| formula | space group | functional | remark | total magnetic moment per formula unit [μB] |
|---|---|---|---|---|
| Nb5Na3O10 | #5 | r2SCAN meta-GGA | - | 0.00 |
| ReRb2I6 | #225 | DFT-LDA | not the ground state | 3.00 |
| CdCrO5As | #15 | r²SCAN+U | - | 0.00 |
| V2SnHf2Se10 | #164 | DFT-LDA | another spin order may be lower | 2.13 |
| ScMnRuSi2 | I-4m2 | DFT (PBEsol) | doubtful: it relaxed to a cell whose proportions differ from the given one's by over 8% | 2.66 |
| Al2Fe | #225 | r2SCAN meta-GGA | - | 0.00 |
| hexagonal GeSb2Te4 | - | r²SCAN+rVV10 | - | 0.00 |
| V3P2O8 | #212 | r2SCAN meta-GGA | - | 0.00 |
| AuFe8Se15 | #1 | r2SCAN meta-GGA | - | 0.65 |
| Mn4CoCuS8 | #216 | r2SCAN meta-GGA | - | 12.00 |
| CuPt6Ni | #123 | r2SCAN meta-GGA | - | 0.00 |
| MgLi2B2 | #166 | r²SCAN+rVV10 | - | 0.00 |